First-principles data

r2SCAN+SOC predicts that CuInTe2 (I-42d) has a valence-band Δ$_{SO}$ of 0.52 eV, a valence-band spin splitting of 0.00 meV, an α (VB spin splitting) of 0.18 eV Å, a conduction-band spin splitting of 0.00 meV and a k-linear conduction-band spin-splitting coefficient of 0.25 eV Å. r2SCAN+SOC predicts that sodium magnesium gallium sulfide (NaMg$_2$GaS$_4$) (I-42m) has a valence-band Δ$_{SO}$ of 0.077 eV, a valence-band spin splitting of 0.00 meV and a conduction-band spin splitting of 0.00 meV.